crystal, symmetry, system, functional, remark, result
ordered CuIn0.5Ga0.5Te2, "I-4, no. 82", electrons in the conduction band, HSE06 + SOC, -, "highest power factor over relaxation time (with a coefficient of at least 100 microvolt per K, 300 K) 1.4 ×10¹⁰ W/(m K² s); highest power factor over relaxation time (with a coefficient of at least 100 microvolt per K, 600 K) 30 ×10¹⁰ W/(m K² s)"
C4 Nb1 Ti3, "Pmmm, no. 47", -, HISS, -, density of states within about 0.2 eV of the Fermi level 0.166 states/eV per atom
Co2 In2 Pd3, "C2/m, no. 12", +3% biaxial (100) strain at constant perpendicular cell length, DFT-PBEsol, -, mean distance to the nearest neighbour 2.578 Å; shortest distance from Pd to its first shell of neighbours 2.713 Å; longest distance from Pd to its first shell of neighbours 3.000 Å
Ca2 Cl8 Fe1 Pb1, "P2/m, no. 10", -, r2SCAN+U+rVV10, -, nearest neighbours (Fe–Cl) 2.48 Å; nearest neighbours (Ca–Cl) 2.72 Å; nearest neighbours (Pb–Cl) 2.84 Å
KAgSiF6, P312, -, HSE06+BSE, -, binding energy of the lowest direct exciton 3.058 eV
Mg1 Ni1 Pd1 Sc1, "F-43m, no. 216", "Vac_Ni^×, 32-site supercell, all Δμ = 0 relative to the elemental phases", DFT-HSE06, doubtful: it includes the strain energy of another functional's geometry, formation energy 0.7 eV
1T-chromium ditelluride, -, -, r2SCAN+rVV10, -, exfoliation energy 27.54 meV/Å²
YNiRuB2, I-4m2, 99Ru Mössbauer spectrum, DFT-r2SCAN, -, isomer shift against Ru metal (Ru) 0.04 mm/s; quadrupole coupling (Ru) 0.52 mm/s; field gradient Vzz (Ru) 6.72 ×10²¹ V/m²; field gradient's asymmetry (Ru) 0.00
Ba2MnTaO6, I4/mmm, at 600 K, r2SCAN+U, -, lattice thermal conductivity within one 100 nm grain (a) 3.0 W/(m K); lattice thermal conductivity within one 100 nm grain (b) 3.0 W/(m K); lattice thermal conductivity within one 100 nm grain (c) 2.4 W/(m K)
Ba122, "I4/mmm, no. 139", "double counting: fixed, bands: r2scan, kelvin: 600", r2SCAN+DMFT at 600 K with a fixed double counting, -, "magnetic ions' share of the states at the poorer edge of the gap by DMFT, taken as 0 if there is no gap or a wide band sets it 0.00 %"
N1 Zn1 Zr3, "Cmcm, no. 63", -, r2SCAN+rVV10, -, shear modulus 86 GPa; Young's modulus 216 GPa
CaSc2O4, Pnma, "ion: H, by: interstitial, directions: 3", "a search for hops corrected in HSE06 (with a learned potential, which alone relaxed some or all structures)", here with no correction for the supercell's size, "migration barrier for interstitial H in all three directions, by HSE06 0.951 eV"
orthorhombic arsenic pentoxide, -, "Mn_As, Wyck. 4a, frac. coords. 0.12 0.03 0.28", DFT-HSE06, -, transition level above valence band (+1/0) 0.75 eV; transition level below conduction band (+1/0) 3.02 eV; transition level above valence band (0/-1) 2.40 eV; transition level below conduction band (0/-1) 1.37 eV; transition level above valence band (-1/-2) 3.31 eV; transition level below conduction band (-1/-2) 0.46 eV
non-crystalline Hf18.7Si11.5Al3.7O66, -, -, r2SCAN+rVV10, a learned potential made the glass, density 6.25 g/cm³
interface between Y2C and H-terminated diamond(110), -, -, r2SCAN with HSE06 band edges, this method failed its lab check, electron barrier 2.90 eV; hole barrier 2.40 eV
Sr2VO4Cl, Pbcm, at 600 K, DFT-r2SCAN, -, median free path (heat carriers) 4.4 nm; median speed (heat carriers) 2.2 km/s; median lifetime (heat carriers) 2.1 ps